## InTiWN2 (space group Cmcm)
DFT-r2SCAN results
density ρ: 9.02 g/cm^3
energy of cohesion: 5.84 eV atom⁻¹
electronic density of states at the Fermi level N(E<sub>F</sub>): 0.36 per eV per atom